DFT results

Calculations on Zr2Be2Zn [Cmmm] with r²SCAN yield a total spin moment of 0.00 μB per formula unit. With r²SCAN, we obtain for Co$_{6}$NiMn$_{5}$ [Cmmm] (remark: another spin order may be lower) a magnetic moment per formula unit of 26.46 μB. With r²SCAN, we obtain for ReTi$_{2}$Zr$_{6}$ [C2/m] a magnetic moment of 0.00 μB/formula unit. With r2SCAN+rVV10, we obtain for InHg$_{2}$LiS$_{4}$ [Pmn2$_{1}$] a total magnetic moment of 0.00 μB/formula unit.